Calculated properties

[r²SCAN+rVV10 shifted to the HSE06 gap] W₂TeSeS₂ [P3m1]: real part of the refractive index at 589 nm with the electric field perpendicular to c = 4.34, nc(589 nm) = 3.44
[r²SCAN+rVV10 shifted to the HSE06 gap] C11H18O3 [P21]: n(589 nm) at 12° from the a axis = 1.55, index of refraction along b at a wavelength of 589 nm = 1.59, refractive index at 589 nm at 13° to the c axis = 1.66